Formula & Space group & Method & Enthalpy of formation [eV atom⁻¹] \\
\hline
F$_4$HgRb$_2$ & I4/mmm & rev-vdW-DF2 & -2.26 \\
MnPTc & Pnma & r²SCAN & -0.57 \\